Simulation summary

[r2SCAN-L] YLu in #164, SL with (m, n) = (4, 4) (remark: doubtful: it includes the strain energy of another functional's geometry): energy of formation = 0.01 eV/atom
[r2SCAN] Zr4NbAl3 in #12: energy of formation = -0.37 eV/atom
[r2SCAN] Ba3RuN3 in #176: energy of formation = -0.63 eV/atom
[r2SCAN+rVV10] Cs2Au2SnS4 in #70: energy of formation = -0.84 eV/atom
[rVV10] C3H9ISn in P21/m: energy of formation = -0.21 eV/atom
[r2SCAN+rVV10] C10H12Cu2N10O2 in #14: energy of formation = -0.09 eV/atom
[PBEsol] Ta3W2N5 in P-6m2: energy of formation = -0.89 eV/atom
[PBEsol] NaCaSeCl in #160: energy of formation = -1.84 eV/atom
[r2SCAN] half-Heusler TaFeSb: energy of formation = -0.19 eV/atom
[r2SCAN] CoAlB in #38: energy of formation = -0.26 eV/atom
[r2SCAN] trirutile-type lithium hexafluorogermanate: energy of formation = -2.97 eV/atom
[PET-OMat-S (machine-learned potential)] Ca5Ga2P4 in #64: energy of formation = -0.86 eV/atom
[r2SCAN+rVV10] Sr2AuHg in #225: energy of formation = -0.63 eV/atom
[r2SCAN] Y2PdCu3 in #25: energy of formation = -0.41 eV/atom
[r2SCAN+U] AgCu2MgO2(SeO4)2 in P1: energy of formation = -0.94 eV/atom
[r2SCAN+rVV10] CsLi2OsCl8 in #2: energy of formation = -1.43 eV/atom